Computed values

According to r2SCAN+U, Mg14ZnVO16 (space group P4/mmm) (remark: without scattering by spins) has a r2SCAN+U phonon thermal conductivity in the a direction at 300 K from Boltzmann transport theory of 25.28 W m⁻¹ K⁻¹, a lattice thermal conductivity along the b axis at 300 K (BTE, r2SCAN+U) of 25.28 W m⁻¹ K⁻¹, a lattice thermal conductivity along the c axis at 300 K (BTE, r2SCAN+U) of 28.34 W m⁻¹ K⁻¹, a maximum directional κL at 300 K from the r2SCAN+U phonon Boltzmann transport equation of 28.34 W m⁻¹ K⁻¹ and an average lattice thermal conductivity of the isotopically pure crystal at 300 K (BTE, r2SCAN+U) of 27.49 W m⁻¹ K⁻¹.